Simulation summary

According to DFT (LDA), AgKH2 [R3m] has a unit-cell volume (hexagonal axes) of 153.8 Å³, a number of atoms in the cell of 12 and a volume per atom of 12.82 Å³.

At the DFT-r2SCAN level, YCu4Al2 [I4/mmm] shows a unit-cell volume (14 atoms) of 206.1 Å³ and a volume per atom of 14.72 Å³.

According to DFT-r2SCAN, Co3NiP2 [Pmc21] has a unit-cell volume (Z = 2) of 127.1 Å³.

At the DFT-r2SCAN level, Sr3Zn [Pnma] shows a unit-cell volume (16 atoms) of 696.0 Å³.

According to DFT-r2SCAN, AgSn2 [I4/mcm] has a unit-cell volume (Z = 4) of 284.5 Å³.

At the DFT-PBEsol level, AgCuTl2Se4 [I-42m] shows a unit-cell volume (16 atoms) of 427.3 Å³.

At the DFT-r2SCAN level, HgTlN3O6 [R3] shows a unit-cell volume (hexagonal axes, Z = 3) of 485.2 Å³.

According to DFT-HSE06, Mg3Zn4Se7 [R3] has a unit-cell volume (hexagonal axes, 42 atoms) of 1030 Å³.

At the PET-OMAD-S (machine-learned potential) level, CaAuAs [P63mc] shows a unit-cell volume (6 atoms) of 130.5 Å³.

At the DFT-r2SCAN level, InAgSi2O6 [I-42m] shows a unit-cell volume of 183.4 Å³ and a number of formula units Z of 2.

At the DFT-r2SCAN level, Cu2NiSnO4 [P2/m] shows a unit-cell volume (Z = 1) of 96.88 Å³.

At the r2SCANh level, LuCuTe2 [P3m1] shows a unit-cell volume (4 atoms) of 109.9 Å³ and a volume per atom of 27.47 Å³.

According to DFT-PBE, TaSiC2 [P3m1] has a unit-cell volume of 149.3 Å³, a number of formula units Z of 3 and a volume per atom of 12.44 Å³.

At the DFT-HSE06 level, ordered HgS0.75Te0.25 [Amm2] shows a unit-cell volume of 453.2 Å³ and a number of atoms in the cell of 16.

At the DFT-r2SCAN level, rocksalt MnO shows a unit-cell volume (8 atoms) of 86.08 Å³.

According to DFT-r2SCAN, K3Sc3Se2STe3 [Cm] has a unit-cell volume of 687.2 Å³ and a number of formula units Z of 2.

According to PET-OMAD-S (machine-learned potential), SnC9Si2 [P-4m2] has a unit-cell volume (12 atoms) of 102.8 Å³.

At the PBE+D3(BJ) level, PbGeC2 [P63mc] shows a unit-cell volume (8 atoms) of 122.9 Å³ and a volume per atom of 15.36 Å³.

At the DFT-PBE level, CuAu-ordered CuInTe2 [P-4m2] shows a unit-cell volume of 125.5 Å³ and a number of atoms in the cell of 4.

According to DFT-PBEsol, Sc5GeSe2S3 [C2/m] has a unit-cell volume of 438.0 Å³ and a number of atoms in the cell of 22.

According to MACE-MPA-0+D3(BJ) (machine-learned potential), CuSiBiS [R3m] has a unit-cell volume (hexagonal axes) of 269.8 Å³ and a number of atoms in the cell of 12.

According to PBE+U, MgCo2Mn2O8 [Imm2] has a unit-cell volume of 274.6 Å³ and a number of formula units Z of 2.

At the DFT-r2SCAN level, Sb2S2Te [I4/mmm] shows a unit-cell volume of 256.8 Å³ and a number of atoms in the cell of 10.

According to PET-OMat-S (machine-learned potential), NiSi2 [Fm-3m] has a unit-cell volume of 160.1 Å³, a number of formula units Z of 4 and a volume per atom of 13.34 Å³.

According to SevenNet-0 (machine-learned potential), Li3CuF6 [R3] has a unit-cell volume (hexagonal axes) of 304.5 Å³, a number of atoms in the cell of 30 and a volume per atom of 10.15 Å³.

According to DFT-r2SCAN, BeP3 [I-42d] has a unit-cell volume (Z = 4) of 257.8 Å³.

According to HSE06+D3, rocksalt BaSe [Fm-3m] has a unit-cell volume (8 atoms) of 277.6 Å³ and a volume per atom of 34.70 Å³.

At the DFT-PBEsol level, Ga4P3As [Pm] shows a unit-cell volume of 165.4 Å³, a number of formula units Z of 1 and a volume per atom of 20.68 Å³.

According to DFT-PBEsol, Au3In [Pmmn] has a unit-cell volume of 143.2 Å³ and a number of atoms in the cell of 8.

At the DFT-r2SCAN level, AlOF [Pmn21] shows a unit-cell volume of 56.10 Å³, a number of formula units Z of 2 and a volume per atom of 9.350 Å³.

According to DFT-r2SCAN, Ga5PSb4 [R3m] has a unit-cell volume (hexagonal axes) of 812.4 Å³ and a number of formula units Z of 3.

At the MACE-MPA-0 (machine-learned potential) level, elpasolite-type Cs2AgInF6 shows a unit-cell volume (Z = 4) of 794.0 Å³.